| crystal | space group | functional | remark | result |
|---|---|---|---|---|
| Mg3Mo | Cmcm | r²SCAN | - | magnetic moment 0.00 μB/formula unit |
| Ag2CdSiTe3Se | Cm | r²SCAN+rVV10 | - | net magnetisation per formula unit 0.00 μ_B |
| CsCl-type LiHg | - | r²SCAN+rVV10 | - | net magnetic moment 0.00 μB per formula unit |
| MgCu2-type HfMo2 | - | r²SCAN | - | total magnetic moment 0.00 μB per formula unit |
| B1 N1 Ti3 | Cmcm | r²SCAN | the magnetic order is undecided | net moment 0.43 μB/formula unit |
| Ag1 Cl6 Fe1 Mn1 | R3 | r²SCAN+U+rVV10 | - | net magnetisation per formula unit 0.00 μ_B |
| MnFe3Co4P4 | Pm | GGA-PBEsol | another spin order may be lower | total spin moment per formula unit 8.76 μB |
| Fe2 Hf1 O9 Sr3 | P4/mmm | HSE | another spin order may be lower | total magnetic moment per formula unit 8.00 μB |
| Co3 Mn1 Ru2 | C2/m | GGA-PBEsol | doubtful; another spin order may be lower | net moment 0.65 μB/formula unit |
| Gd1 Pt1 Sn2 | P4/mmm | GGA-PBEsol | another spin order may be lower | magnetic moment per formula unit 7.00 μB |
| TaVCo4 | F-43m | GGA-PBE | doubtful | net magnetic moment 0.00 μB per formula unit |
| Fe2 O7 P2 | P-1 | HSE | - | total spin moment 0.00 μB/formula unit |
| Ca1 Co1 In4 | Pmma | r²SCAN | - | net moment 0.00 μB/formula unit |
| S2 Y3 | P-3m1 | r²SCAN | - | total spin moment 0.92 μB per formula unit |
| Cd2MnO4 | Fmmm | DFT-LDA | - | total magnetic moment per formula unit 0.00 μB |
| O4 Sn1 Sr2 | Pbam | HSE | - | total spin moment 0.00 μB/formula unit |
| B10 Mg3 Ti2 | Cmmm | r²SCAN | - | total spin moment 0.00 μB/formula unit |
| Al1 Ba4 Si3 | C2/m | r²SCAN | the magnetic order is undecided | net moment per formula unit 0.51 μB |
| Ba2 O3 Pt1 | Immm | r²SCAN+rVV10 | - | total magnetic moment per formula unit 0.00 μB |
| C2 Hf1 Nb1 | R-3m | r²SCAN | - | magnetic moment 0.00 μB/formula unit |
| Cr2Rh3Zn | P4/mmm | r²SCAN | another spin order may be lower | total spin moment 5.75 μB/formula unit |
| Ce3 Ge4 Li4 | Immm | r²SCAN+rVV10 | - | total spin moment per formula unit 0.00 μB |
| Mo1 Sb2 Te1 | P-1 | r²SCAN | - | net moment per formula unit 0.00 μB |
| Al5 In1 Mn3 | P4/nmm | r²SCAN | the magnetic order is undecided | magnetic moment 3.00 μB per formula unit |
| I1 Mo3 Te3 | R-3 | r²SCAN | - | total magnetic moment 0.00 μB per formula unit |
| Hf1 Mn1 P1 | P4/nmm | GGA-PBE | another spin order may be lower | magnetic moment per formula unit 1.75 μB |
| Er2 S1 Te1 | R-3m | HISS | another spin order may be lower | magnetic moment per formula unit 6.03 μB |
| HfO2 | P-3m1 | r²SCAN | - | magnetic moment per formula unit 0.00 μB |
| Co1 Mn1 P4 | P2_12_12 | r²SCAN | - | total magnetic moment 0.00 μB per formula unit |
| Be2 Mg1 Te5 Zn2 | R3m | r²SCAN+rVV10 | - | net moment 0.00 μB/formula unit |
| Fe1 Ni1 | P-6m2 | r²SCAN | - | magnetic moment 3.41 μB/formula unit |
| CrCu3Te2Se2 | Cmm2 | optB86b-vdW+SOC | another spin order may be lower | total moment μ_tot 1.01 μB per formula unit |